r2SCAN gives ZrPtAuZn (F-43m) a density of states at the Fermi level of 0.50 per eV per atom.

PBEsol predicts that ScV₂Al₄ (I4/mmm) has a lowest zone-centre optic mode frequency (negative when imaginary) of 161.7 cm-1, a 300 K lattice-scattering resistivity in the basal plane of 23.53 μΩ-cm, an e-ph resistivity at 300 K (I ∥ c) of 22.64 μΩ-cm, a total EPC strength λ of 0.240 and an electronic mean free path at T = 300 K of 7.863 nm.

PBEsol+U gives Ag₃IrF₇ (Cm) (remark: signs depend on the cell's orientation) a piezoelectric coefficient e31 of -0.26 C/m2, a piezoelectric coefficient e32 of -0.12 C/m2, a piezoelectric coefficient e33 of -0.18 C/m2 and a piezoelectric coefficient e35 of 0.08 C/m2.

r2SCAN gives Ta₂RhAu (P4/mmm) an absorption cross section per unit volume of a small sphere in water from 400 to 700 nm of 15 μm²/μm³ and an absorption cross section per unit volume of a small sphere in water from 700 to 1350 nm of 4.7 μm²/μm³.

As measured, Ge0.5Si0.5 (alloy, amorphous) has an optical gap of 1.43 eV (film, hydrogenated a-Si,Ge:H, about 50 at.% Ge, magnetron sputtered, Tauc plot). HSE06 predicts that ordered Ge₀.₅Si₀.₅ (P2₁) has a theoretical bandgap energy of 0.99 eV.

r2SCAN gives Sr₂Ni₂Sn₂N (C2/m) a CIE 1976 lightness of 75, an a* value of -1, a colour coordinate b* of 5 and a chroma (C*ab) of 5.

r2SCAN+U predicts that a MoF₃(0001) slab (R-3c) (top layer half a layer of Mo, then 3 F) has a perpendicular relaxation of the outermost molybdenum atoms away from the slab's central plane of -1.00 Å.

HISS+SOC gives Mg₃Hg₂Se₃Te₂ (Cm) an electron effective mass m* of 0.15 m_e.

r2SCAN+rVV10 predicts that C₁₁H₁₀O₃N₂S (Cm) has an energy offset between the first and second valence bands of 0.28 eV.

r2SCAN predicts that Ta₆Ru₆AsTe₂₃ (Cm) has a bulk elastic modulus of 29 GPa.

Experiment gives CdS (F-43m) a band gap of 2.42 eV (sphalerite, 298 K). HSE06+D3 gives cubic CdS (F-43m) a theoretical bandgap energy of 2.19 eV.

r2SCAN gives La₇Ru₂Ge₂ (Imm2) a ΔHf of -0.52 eV atom⁻¹.

PBEsol+DMFT predicts that VSn₂S₃Te₂Se (Cm) (fixed TaSn₂S₃Te₂Se cell) has a theoretical bandgap energy of 0.00 eV.

r2SCAN and r2SCAN+rVV10 gives CdSe (R3m) (remark: signs depend on the cell's orientation) an ionic contribution to the electro-optic coefficient r33 of -0.97 pm/V, an ionic contribution to the electro-optic coefficient r13 of 0.45 pm/V, an ionic contribution to the electro-optic coefficient r51 of 0.43 pm/V and an ionic contribution to the electro-optic coefficient r22 of -0.20 pm/V.

PET-OMat-S (machine-learned potential) predicts that TiCr₂MnO₈ (Cm) has a shear sound speed (polycrystalline) of 3.993 km s⁻¹ and a Debye characteristic temperature from elastic data of 586.2 K.

r2SCAN predicts that CsNa2Cu3As2 (R-3m) has a valence-band hole effective mass within the ab plane of 0.36 m_e and an effective hole mass along the crystallographic c axis of 1.6 m_e.

PBEsol predicts that Zr₂Cu₃ (P4/nmm) has a bulk elastic modulus of 135 GPa.

r2SCAN predicts that V₄Mo₃Ru (P4/mmm) has a 3d orbital population per V atom (occupied states) of 3.8, a V 3d-band center vs. EF (occupied states) of -1.98 eV, a 4d orbital population per Mo atom (occupied states) of 5.4, a Mo 4d-band center vs. EF (occupied states) of -2.39 eV, a 4d orbital population per Ru atom (occupied states) of 7.3 and a Ru 4d-band center vs. EF (occupied states) of -3.12 eV.

r2SCAN gives Li₂O (P4₂/mnm) a root-mean-square displacement of Li along one axis at 0 K of 0.081 Å and a root-mean-square displacement of O along one axis at 0 K of 0.059 Å.

r2SCAN gives MoRu₃ (Pmm2) a mean vibrational wavenumber of the Mo sublattice of 180 cm-1 and a mean vibrational wavenumber of the Ru sublattice of 180 cm-1.

r2SCAN predicts that AgAuIn₂O₄ (P-6m2) has a CIE 1976 lightness of 51, an a* value of 1, a colour coordinate b* of -5 and a chroma (C*ab) of 5.

r2SCAN+rVV10 predicts that MnN₂S₂ (P-1) has a stiffness matrix element C44 of 2.3 GPa, a stiffness matrix element C55 of 4.2 GPa, a stiffness matrix element C66 of 35.0 GPa, a stiffness matrix element C14 of 1.4 GPa, a stiffness matrix element C15 of -1.3 GPa and a stiffness matrix element C16 of -0.5 GPa.

r2SCAN predicts that CuAl₂O₄ (Cm) has a square root of the a-axis mean-square displacement of Cu at 298 K of 0.080 Å, a square root of the b-axis mean-square displacement of Cu at 298 K of 0.077 Å, an rms thermal displacement of Cu atoms parallel to c at 298 K of 0.072 Å, a square root of the a-axis mean-square displacement of Al at 298 K of 0.061 Å, a square root of the b-axis mean-square displacement of Al at 298 K of 0.063 Å and an rms thermal displacement of Al atoms parallel to c at 298 K of 0.064 Å.

As measured, La2Hf2O7 (amorphous) has an optical gap of 5.43 eV (film, indirect, annealed at 850 C, transmittance Tauc plot). r2SCAN gives La2Hf2O7 (P21) (on the lattice of La2Ti2O7) a theoretical bandgap energy of 4.63 eV.

r2SCAN with HSE06 band edges predicts that a vacant Sc site in AgScS₂ (P-3m1) has a (+/3-) transition level above the valence band of 0.27 eV and a (+/3-) transition level below the conduction band of 1.67 eV.

r2SCAN+D3(BJ) predicts that TiNbSe4 (P2/m) has a lowest zone-centre optic mode frequency (negative when imaginary) of 106.4 cm-1.

r2SCAN+rVV10 with HSE06 band edges gives N on Se's site in Mg2TeSe (Cm) (site 2a at 0.18 0 0.05) (remark: further charges may be stable) a (0/-) acceptor level above the valence band of 0.53 eV and a (0/-) acceptor level below the conduction band of 2.48 eV.

r2SCAN gives an Ag₃Ga₂AlSe₆(103) slab (I-4) (top layer 3 Se, then 3 Ga, from the bulk band edges) a surface ionisation energy of 5.82 eV.

r2SCAN predicts that CaPd₇Bi₂ (I4/mmm) has a CIE 1976 lightness of 81, an a* value of -1, a colour coordinate b* of 5 and a chroma (C*ab) of 6.

r2SCAN predicts that an Al atom occupying a Zn lattice site in Mg₅ZnO₆ (P4/mmm) (site fraction 1/4) has a theoretical largest gap near EF of 3.238 eV and a theoretical electronic gap between occupied and empty levels of 0.000 eV.

r2SCAN+rVV10 with HSE06 band edges gives an orthorhombic Al₂TiO₅(010)/trigonal SnS₂(0001) junction a VBO (Al₂TiO₅ relative to SnS₂) of -1.57 eV and a CBO (Al₂TiO₅ relative to SnS₂) of 0.87 eV.

r2SCAN gives MgAu₂F₈ (P2₁/c) (at T = 300 K) a median mean free path of heat carriers of 14 nm, a median group velocity of heat-carrying phonons of 1.5 km s⁻¹ and a median lifetime of the phonons responsible for heat conduction of 8.4 ps.